formula, symmetry, case, functional, remark, result
GeSi2O6, C2/c, "Ge(i) center, under the most favorable growth conditions for the defect", r²SCAN with HSE06 band edges, further charges may be stable, formation energy with Fermi level at valence band top (charge +3) -3.78 eV; formation energy with Fermi level at valence band top (charge +2) -4.00 eV; formation energy with Fermi level at valence band top (charge +1) -0.83 eV; formation energy with Fermi level at valence band top (charge 0) 1.81 eV
CaMn2SnO6, R3, -, r²SCAN+U, -, net spin moment (with spin-orbit coupling) 8.00 μB per formula unit
kaolinite (Al2Si2O5(OH)4), -, mobile holes (h⁺), HSE06 + SOC, "The holes are so heavy that they may hop rather than move in bands, which the calculation assumes", Seebeck coefficient at 300 K (doping 1e+18 per cm³) 774 μV/K; Seebeck coefficient at 300 K (doping 1e+19 per cm³) 575 μV/K; Seebeck coefficient at 300 K (doping 1e+20 per cm³) 377 μV/K; Seebeck coefficient at 300 K (doping 1e+21 per cm³) 176 μV/K
Ba4MnSn3O12, Im-3m, -, r²SCAN+U, -, electron density of states mass 2.2 m_e; effective density of conduction states at 300 K 8.4e+19 per cm³; distance to the next conduction band of its spin 0.05 eV; distance to the conduction bottom of the other spin 1.11 eV; hole mass 2.5 m_e; hole density of states mass 3.5 m_e
Sr4YTe5, I4/m, -, r²SCAN+rVV10, -, unscreened plasma energy of free electrons 2.43 eV; least unscreened plasma energy over polarisations 2.30 eV; lowest plasmon 1.10 eV; width of clear window above plasmon 1.68 eV; sunlight absorbed by an opaque piece 77 %; daylight through a 10 nm film 90 %
CaZnOS, P63mc, -, DFT (r2SCAN), -, bulk modulus 78 GPa
Zr3Ga5, Cmcm, -, DFT (r2SCAN), -, plasma frequency 3.13 eV; rms Fermi velocity 4.34 ×10⁵ m/s; resistivity times mean free path 23.4 ×10⁻¹⁶ Ω m²; lowest plasma frequency 2.78 eV; highest plasma frequency 3.55 eV; resistivity times mean free path along best axis 20.1 ×10⁻¹⁶ Ω m²
TiRh2In, P4/mmm, -, MS-PBEl, -, density of states within about 0.2 eV of the Fermi level 0.608 states/eV per atom; mean Fermi velocity 3.476 10⁵ m/s
pyrite FeS2, Pa-3, -, MS2, -, net moment 0.00 μB/atom
C10H20F2N2O2Si2, P2_1/c, -, r²SCAN+rVV10 shifted to the HSE06 gap, -, onset of direct absorption at 1 per μm 6.32 eV; theoretical onset above band gap 0.07 eV; onset of direct absorption at 10 per μm 6.34 eV; direct absorption at 589 nm 0.00 per μm; efficiency of an ideal solar cell 0.5 μm thick by direct absorption 0.0 %
CoPt2Zn, P4/mmm, -, DFT (r2SCAN), -, density 15.49 g/cm³; cohesive energy 4.76 eV/atom
SrPbHgCl6, P-31c, -, r²SCAN+rVV10, -, volume 29.6 Å³/atom